Q: What does DFT-HSE06 give for Cu3Zn3As4O16 (space group P21/c)?
A: The maximum absolute local magnetic moment on Cu (atomic-sphere integration) is 0.77 μB.

Q: What does DFT-HSE06 give for PaTl3Sb3S8 (space group R-3m)?
A: The maximum absolute local magnetic moment on Pa (atomic-sphere integration) is 0.90 μB.

Q: What does DFT-HSE06 give for Co2Y5O12 (space group P1)?
A: The maximum absolute local magnetic moment on Co (atomic-sphere integration) is 1.66 μB and the maximum absolute local magnetic moment on O (atomic-sphere integration) is 0.10 μB.

Q: What does DFT-HSE06 give for Mn2Ti3WP6O24 (space group R3)?
A: The maximum absolute local magnetic moment on Mn (atomic-sphere integration) is 4.39 μB, the maximum absolute local magnetic moment on W (atomic-sphere integration) is 1.41 μB and the maximum absolute local magnetic moment on Ti (atomic-sphere integration) is 0.70 μB.